DFT results

| Formula | Space group | Method | Result |
|---|---|---|---|
| MgSnAsP | No. 24 | r2SCAN meta-GGA | cell volume V (16 atoms) 419.8 Å³ |
| LuZn3GaO6 | No. 160 | HSE06 hybrid DFT | unit-cell volume (hexagonal axes) 397.7 Å³; number of atoms in the cell 33 |